Calculated properties

At the r²SCAN+D3(BJ) level, Al2SSe2 (space group Imm2) shows a formation enthalpy of -1.09 eV per atom.
According to r²SCAN+rVV10, CmBr2Cl6 (space group P-1) has a formation enthalpy of -1.10 eV per atom.
According to PET-OMat-S (machine-learned potential), SrNiZnAl2 (space group I4mm) has a formation enthalpy of -0.33 eV per atom.
At the r²SCAN level, Ca3Cu7Ag2 (space group R-3m) shows a formation enthalpy of -0.10 eV per atom.
According to r²SCAN, LiSm2Ir2 (space group Immm) has a formation enthalpy of -0.66 eV per atom.
At the SCAN level, BaMn2Bi2 (space group P-3m1) (remark: not the ground state; doubtful: it includes the strain energy of another functional's geometry) shows a formation enthalpy of -0.37 eV per atom.
According to r²SCAN, Ti10CoAs5 (space group I422) has a formation enthalpy of -0.88 eV per atom.
At the r²SCAN level, LaIn3O6 (space group P212121) shows a formation enthalpy of -2.30 eV per atom.